Within r2SCAN meta-GGA, TaIr [Pmma] is found to have a ρλ product along the least favorable axis of 13.0 ×10⁻¹⁶ Ω m².
Within r2SCANh, ZnTiMoO6 [R3] is found to have a low-frequency dielectric constant of 21.0.
Within r2SCAN meta-GGA, NaTaS3 [C2/c] is found to have an energy above hull (E_hull) of 21 meV per atom, a cohesive energy of 4.79 eV/atom, a mass density of 4.38 g/cm^3 and an E_form (SOC) of -1.206 eV/atom.
Within r2SCAN meta-GGA, Sn3(P2O7)2 [P2_1/c] is found to have an electron effective mass mn* (density of states) of 7.2 mₑ, an effective density of states in the conduction band at 300 K of 4.8e+20 cm⁻³, an energy distance from the lowest conduction band to the next of 0.00 eV, a valence-band hole effective mass of 7.2 mₑ, a density-of-states mass md* for holes of 7.7 mₑ and an effective DOS Nv (T = 300 K) of 5.4e+20 cm⁻³.
F on O's site in Ba2InO3F [P4/nmm] (site 2c at 0.25 0.25 0.92) was studied in r2SCAN with HSE06 band edges (remark: further charges may be stable), where its charge-state transition level (+/−) referenced to the VBM equals 3.16 eV and its charge-state transition level (+/−) under the CBM equals 0.46 eV.
Within r2SCAN meta-GGA, the GaSi4As(1 1 0) surface [P2_12_12_1] (remark: may be polar) is found to have a surface formation energy of 1.19 J/m2.
Within r2SCAN+rVV10, amorphous C90H10 (2.359 g/cm3) (remark: a learned potential made the glass) is found to have an E of 307 GPa, a mean coordination of 3.23, an average bond distance of 1.454 Å, a ΔE_form of 0.500 eV/atom and a P of 3.9 GPa.
Tl2TeI4Cl2 [C2/m] was studied in r2SCAN with spin–orbit coupling, where its spin splitting of the valence band equals 0.00 meV, its valence-band spin-splitting constant equals 0.00 eV Å, its spin splitting of the conduction band equals 0.00 meV and its conduction band spin splitting parameter αc equals 0.00 eV Å.
Within r2SCAN meta-GGA, Mn3Pd4Pt [Cmmm] is found to have an intraband plasma frequency of 4.43 eV, a root-mean-square Fermi velocity of 5.44 ×10⁵ m/s, a ρ·λ of 15.4 ×10⁻¹⁶ Ω m², a lowest plasma frequency ωp of 4.14 eV, a maximum plasma energy ħω_p of 4.58 eV and a ρ0λ along the best axis of 14.9 ×10⁻¹⁶ Ω m².
Sr6Ni5O15 [R32] was studied in r2SCAN+U, where its enthalpy of formation equals -2.01 eV/atom.
RaAlH5 [Pna21] was studied in HSE06 hybrid DFT, where its calculated smallest direct gap equals 4.00 eV, its bandgap calculated with spin–orbit coupling (SOC) equals 3.76 eV and its calculated minimum direct band gap with spin-orbit coupling equals 4.00 eV.
Within r2SCAN meta-GGA, CuPdTeO6 [C2/c] (at 600 K) is found to have a 50% thermal conductivity accumulation frequency at 100 nm grain size of 85 cm⁻¹ and a 90% thermal conductivity accumulation frequency at 100 nm grain size of 238 cm⁻¹.
TiMoSSe3 [P3m1] was studied in HSE06+D3(BJ), where its density of states within about 0.2 eV of the Fermi energy equals 0.146 states/eV per atom.
Within r2SCAN meta-GGA, Zr2AgGe2 [P4/mbm] is found to have a principal component of the electric field gradient at the zirconium site of 3.40 ×10²¹ V/m², an electric field gradient asymmetry η at the zirconium nucleus of 0.52, a Zr quadrupolar coupling magnitude of 14.5 MHz, a highest NQR transition frequency for Zr of 4.15 MHz, a principal component of the electric field gradient at the silver site of -2.79 ×10²¹ V/m² and an electric field gradient asymmetry η at the silver nucleus of 0.00.
Hf2SnSiO8 [Cmm2] (in the Hf2SnTiO8 lattice) was studied in PET-OMat-S (machine-learned potential) (remark: without LO-TO splitting), where its top zone-centre optical mode equals 715 cm⁻¹.
Within DFT (PBEsol), ZnFeO2 [Pmmm] is found to have a magnetization M of 0.00 μB per atom.